Computed values

compound & space group & functional & remark & net magnetic moment [μB/formula unit] \\
\hline
MgIn$_{2}$Bi & P4/mmm & r2SCAN+rVV10 & - & 0.00 \\
YZrMn$_{4}$Ge$_{4}$ & P4/mmm & r2SCAN meta-GGA & - & 0.00 \\
A15 Ta$_{3}$Si & Pm-3n & r2SCAN+rVV10 & - & 0.00 \\
CoFeO$_{2}$(OH)$_{2}$ & P2$_{1}$/c & r2SCAN+U & - & 0.00 \\
UTaC$_{2}$ & R-3m & r2SCAN meta-GGA & - & 0.00 \\
Cs$_{11}$Sb$_{3}$O$_{13}$ & P-1 & r2SCAN meta-GGA & - & 0.00 \\
Na$_{3}$Hg$_{2}$RhO$_{6}$ & C2/m & r2SCAN meta-GGA & - & 0.00 \\
Co5Pt2Cu & P3m1 & DFT (PBEsol) & another spin order may be lower & 8.91 \\
beryllium dihydroxide (Be(OH)$_{2}$) & Aea2 & r2SCAN+rVV10 & - & 0.00 \\
Fe3TlTe3 & P63/m & HSE06 hybrid DFT & - & 7.76 \\
Ag$_{2}$HgGeTe$_{4}$ & I-4 & r2SCAN+rVV10 & - & 0.00 \\
Heusler MnCo2Ga & Fm-3m & PW91 & - & 4.11 \\
Pb$_{2}$MnHfO$_{6}$ & Fm-3m & r2SCAN meta-GGA & - & 0.00 \\
TbTaON$_{2}$ & Pnma & DFT (PBE) & 4f moments left out & 0.00 \\
NbCo4Cu & F-43m & DFT-LDA & - & 2.66 \\
AcCuTeO$_{6}$ & P312 & DFT (PBEsol) & other calculations of this phase find no net moment & 2.00 \\
SrCaMnO$_{4}$ & I4mm & r2SCAN meta-GGA & - & 0.00 \\
Eu2SiO3Cl2 & I4/m & r2SCAN meta-GGA & - & 14.0 \\
ZnBeSe2 & Pca21 & r2SCAN meta-GGA & - & 0.00 \\
Nb4WSi3 & I4/mcm & r2SCAN meta-GGA & - & 0.00 \\
TiWCo$_{4}$ & F-43m & DFT (PBE) & - & 1.61 \\
pyrochlore ytterbium dititanate & - & HSEsol & - & 2.00 \\
V2CrCo & P4/mmm & PBEsol+SOC & - & 0.86 \\
Li$_{3}$NpS$_{4}$ & C2/c & HSE06 hybrid DFT & another spin order may be lower & 2.0 \\
CoCu$_{3}$ & R-3m & DFT (PBE) & other calculations of this phase find no net moment & 1.47 \\
CuAu$_{4}$ & R-3m & r2SCAN meta-GGA & - & 0.00 \\
In2N & R3m & r2SCAN meta-GGA & - & 0.00 \\
Sc$_{2}$RhAl$_{3}$ & Cmcm & r2SCAN meta-GGA & - & 0.00 \\
InGaTe$_{2}$ & P6$_{3}$mc & r2SCAN meta-GGA & - & 0.00 \\
tetragonal TlS & I4/mcm & HSEsol & - & 0.00 \\
CoSc$_{8}$Al$_{7}$F$_{48}$ & R-3 & PBE0 & the magnetic order is undecided & 4.00 \\
Na3Fe3MnO8 & R-3m & PBE+U & another spin order may be lower & 12.0 \\